[r2SCAN meta-GGA] Mg4RhAu2Ag in R-3m: volume = 16.7 Å³/atom
[r²SCAN+rVV10] Mn₂IrTe₆ in P3̄1m: electrons per atom (filled shells, Mn 3d) = 5.5, band centre from the Fermi level (filled shells, Mn 3d) = -3.49 eV, electrons per atom (filled shells, Ir 5d) = 8.1, band centre from the Fermi level (filled shells, Ir 5d) = -2.88 eV, electrons per atom (filled shells, Te 5s) = 1.9, band centre from the Fermi level (filled shells, Te 5s) = -11.51 eV
[r²SCAN+rVV10] CuHgSeBr in Pmma: bulk modulus = 37 GPa
[r²SCAN+U] BiCrSbO₆ in P4₂nm, at a temperature of 300 K: lattice thermal conductivity within one 100 nm grain (a) = 5.5 W/(m K), lattice thermal conductivity within one 100 nm grain (b) = 5.5 W/(m K), lattice thermal conductivity within one 100 nm grain (c) = 4.4 W/(m K)
[DFT-LDA] In₄As₃N in Pm3̄m (remark: doubtful: it includes the strain energy of another functional's geometry): energy of mixing from InN and InAs in the Fm-3m structure = 284.3 meV/atom
[DD-RSH-CAM] KZr(HPO4)(PO4) in P2/c, O vacancy, site 4g at 0.25 0.29 0.21 (remark: further charges may be stable): transition level above valence band (+2/0) = 5.20 eV, transition level below conduction band (+2/0) = 3.90 eV
[r²SCAN with spin–orbit coupling] Ba₃Cu₂Sc₂O₅S₂ in I4/mmm, negative charge carriers (e⁻): highest power factor over relaxation time (with a coefficient of at least 100 microvolt per K, 900 K) = 12 ×10¹⁰ W/(m K² s)
[r²SCAN+rVV10] C₁₂H₁₇AlK₄O₁₈ in P1̄: energy above hull = 90 meV/atom, cohesive energy = 4.82 eV/atom, density = 2.02 g/cm³